crystal	space group	method	result
orthorhombic Fe3O4F	Cmcm	r²SCAN	unit-cell volume 377.0 Å³; number of formula units Z 4
triclinic In2GaP2Sb	P1	r2SCAN+D3(BJ)	volume of the conventional unit cell (6 atoms) 156.8 Å³
tetragonal Sr2K2NiO2S2	I4/mmm	HSE06	unit cell volume (18 atoms) 360.0 Å³
rhombohedral Ni2VTeO6	R3	PBE+U	unit cell volume (hexagonal axes) 334.2 Å³; number of formula units Z 3
tetragonal Cr2N	P4_2/mnm	HSE06	unit cell volume (6 atoms) 56.28 Å³
palmierite-type K2PbMo2O8	-	PET-MAD-S 1.6 (machine-learned potential)	unit cell volume (hexagonal axes) 646.3 Å³; number of atoms in the cell 39; volume per atom 16.57 Å³
hexagonal NbWIr6	P-6m2	GGA-PBEsol	conventional cell volume (Z = 1) 115.4 Å³; volume per atom 14.43 Å³
Ag6Pd	R-3	LDA	cell volume (hexagonal axes, Z = 3) 331.5 Å³
orthorhombic LaVO3	-	r2SCAN+U	unit cell volume (20 atoms) 242.8 Å³
orthorhombic CAuClSe	Cmcm	rVV10	unit cell volume 415.0 Å³; number of atoms in the cell 16
tetragonal Ag2PbCdF8	I-4m2	r²SCAN	unit-cell volume 331.4 Å³; number of atoms in the cell 24
rhombohedral NaPO3	R-3c	GGA-PBE	cell volume (hexagonal axes) 437.7 Å³; number of atoms in the cell 30
tetragonal Pb3SnSe3Te	P4mm	r²SCAN	conventional cell volume 244.5 Å³; number of atoms in the cell 8; volume per atom 30.57 Å³
tetragonal Ir4PdAuZn6	I4/mmm	r2SCAN+SOC	cell volume V 333.0 Å³; number of atoms in the cell 24
rhombohedral Mg9Si5	R-3c	r²SCAN	unit cell volume (hexagonal axes) 1619 Å³; number of atoms in the cell 84
orthorhombic KCuHfS3	Cmcm	r²SCAN	unit-cell volume (24 atoms) 512.2 Å³